{"compound": "In2AlGa2As5", "space_group": "P1", "method": "vdW-DF", "cell volume V [Å³]": 276.1, "number of atoms in the cell": 10}